1. P-3m1 magnesium iodide (0001) deposited on P-3m1 lanthanum oxysulfide (0001): r²SCAN+rVV10 with HSE06 band edges VBO (MgI2 relative to La2O2S) -1.25 eV, CBO (MgI2 relative to La2O2S) -1.20 eV
2. P-4m2 CdZnTe2(100) [zincblende (110)] deposited on F-43m indium arsenide (110): r²SCAN+rVV10 (remark: not checked against measurements) VBO (CdZnTe2 relative to InAs) 0.02 eV, CBO (CdZnTe2 relative to InAs) 1.11 eV
3. I-42d CuInTe2(103) on I-42d AgInSe2(103): r²SCAN+rVV10 with dielectric-dependent hybrid r²SCAN band edges (remark: not checked against measurements) VBO (CuInTe2 relative to AgInSe2) 0.80 eV, CBO (CuInTe2 relative to AgInSe2) 0.53 eV
4. I-42d cadmium silicon arsenide (110) deposited on I-42d silver gallium selenide (110): hybrid DFT (HSE06) (remark: not checked against measurements) VBO (CdSiAs2 relative to AgGaSe2) 0.47 eV, CBO (CdSiAs2 relative to AgGaSe2) 0.53 eV
5. P-3m1 CaZn2P2(0001) deposited on P41212 silica(001): r²SCAN+rVV10 with HSE06 band edges VBO (CaZn2P2 relative to SiO2) 3.72 eV, CBO (CaZn2P2 relative to SiO2) -2.34 eV
6. Pnma SnS(100) on Pm-3m Ca3BiN(110): r²SCAN+rVV10 with HSE06 band edges VBO (SnS relative to Ca3BiN) -0.99 eV
7. I4mm BST50(110) [perovskite (100)] deposited on R-3m sodium azide (01-12): r²SCAN+rVV10 with HSE06 band edges VBO (BaSrTi2O6 relative to NaN3) -0.16 eV, CBO (BaSrTi2O6 relative to NaN3) -2.09 eV
8. R-3m SnSb2Te4(0001) deposited on C2/c bismuth vanadate (010): r²SCAN+rVV10 with HSE06 band edges VBO (SnSb2Te4 relative to BiVO4) 2.65 eV
9. Fm-3m thallium hexachloroplatinate (100) deposited on Fm-3m lead selenide (100): r²SCAN+rVV10 with HSE06 band edges VBO (Tl2PtCl6 relative to PbSe) -2.29 eV
10. Pnma BaCu2Se2(101) deposited on R-3m Bi2Te2Se(0001): r²SCAN+rVV10 with HSE06 band edges VBO (BaCu2Se2 relative to Bi2Te2Se) 0.607 eV, CBO (BaCu2Se2 relative to Bi2Te2Se) 2.00 eV
11. R3m molybdenum disulfide (0001) deposited on P42/nmc zinc phosphide (101): r²SCAN+rVV10 with HSE06 band edges VBO (MoS2 relative to Zn3P2) -0.65 eV, CBO (MoS2 relative to Zn3P2) -0.41 eV
12. I-42d AgInSe2(110) on P-4m2 InGaAs2(100) [zincblende (110)]: hybrid DFT (HSE06) (remark: not checked against measurements) VBO (AgInSe2 relative to InGaAs2) -0.60 eV, CBO (AgInSe2 relative to InGaAs2) -0.30 eV
13. P42/mnm magnesium fluoride (100) deposited on Cmc21 Ge2ON2(110): r²SCAN+rVV10 with HSE06 band edges VBO (MgF2 relative to Ge2ON2) -4.03 eV, CBO (MgF2 relative to Ge2ON2) 1.14 eV
14. I-43d Bi4Ge3O12(110) on F-43m CdS(110): r²SCAN+rVV10 with HSE06 band edges VBO (Bi4Ge3O12 relative to CdS) -0.816 eV
15. Fm-3m lead selenide (110) deposited on Pnma gadolinium aluminate (001): r²SCAN+rVV10 with HSE06 band edges (remark: 4f levels left out) VBO (PbSe relative to GdAlO3) 2.89 eV, CBO (PbSe relative to GdAlO3) -3.63 eV
16. Fm-3m lithium telluride (110) deposited on P42/mnm tin dioxide (100): r²SCAN+rVV10 with HSE06 band edges VBO (Li2Te relative to SnO2) 2.31 eV, CBO (Li2Te relative to SnO2) 2.38 eV
17. F-43m AlSb(110) on F-43m GaSb(110): r²SCAN+rVV10 with HSE06 band edges VBO (AlSb relative to GaSb) -0.490 eV, CBO (AlSb relative to GaSb) 0.450 eV [lab value: the interface of GaSb with AlSb: valence band offset 0.4 eV (in size, superlattice, photoemission), conduction band offset 0.49 eV (AlSb's edge is the higher)]
18. I-42d CuInS2(101) on I-42d ZnSiAs2(101), fit 2: r²SCAN+rVV10 (remark: this method missed its lab check) VBO (CuInS2 relative to ZnSiAs2) -0.07 eV, CBO (CuInS2 relative to ZnSiAs2) -1.04 eV
19. Fm-3m sodium fluoride (100) deposited on P63/mmc boron nitride (0001): r²SCAN+rVV10 with HSE06 band edges VBO (NaF relative to BN) -1.98 eV, CBO (NaF relative to BN) 1.34 eV
20. F-43m silver iodide (110) deposited on P-4m2 HgCdTe2(100) [zincblende (110)], fit 2: r²SCAN+rVV10 (remark: not checked against measurements) VBO (AgI relative to HgCdTe2) -0.37 eV, CBO (AgI relative to HgCdTe2) 1.13 eV
21. I-42d zinc silicon arsenide (100) deposited on I-42d zinc germanium phosphide (100), fit 3: hybrid DFT (HSE06) (remark: not checked against measurements) VBO (ZnSiAs2 relative to ZnGeP2) 0.24 eV, CBO (ZnSiAs2 relative to ZnGeP2) 0.06 eV
22. R-3c iridium trifluoride (11-20) deposited on P42/mnm titanium dioxide (100): r²SCAN+rVV10 with HSE06 band edges VBO (IrF3 relative to TiO2) 1.47 eV, CBO (IrF3 relative to TiO2) 1.33 eV
23. R-3c AlF3(11-20) on Pnma SrGd2O4(001): r²SCAN+rVV10 with HSE06 band edges (remark: 4f levels left out) VBO (AlF3 relative to SrGd2O4) -4.70 eV, CBO (AlF3 relative to SrGd2O4) 0.96 eV
24. F-43m SiGe(110) deposited on I-42d magnesium germanium phosphide (110): r²SCAN+rVV10 with HSE06 band edges (remark: not checked against measurements) VBO (SiGe relative to MgGeP2) 1.25 eV